Calculated properties

At the SevenNet-0 (machine-learned potential) level, K3Br2I (P-6m2) shows a cell volume V of 251.4 Å³ and a number of atoms in the cell of 6.
According to DFT-r2SCAN, rutile hafnium dioxide has a cell volume V of 74.38 Å³ and a number of atoms in the cell of 6.
At the HSE06+D3 level, trigonal SrAt2 (strontium astatide) (P-3m1, #164) shows a unit cell volume (3 atoms) of 149.9 Å³ and a volume per atom of 49.95 Å³.
At the revPBE+D3 level, A15 Cr3Ga (Pm-3n) shows a unit-cell volume (Z = 2) of 92.88 Å³ and a volume per atom of 11.61 Å³.